Simulation summary

Cs2 K5 Sb1 Te2 (I4/mmm) was studied in G₀W₀@r2SCAN, where its calculated difference between the direct and fundamental G0W0 band gaps without excitonic effects equals 0.00 eV. B1 F1 Mg1 O2 (Pbca) was studied in G₀W₀@r2SCAN, where its calculated difference between the direct and fundamental G0W0 band gaps without excitonic effects equals 0.26 eV.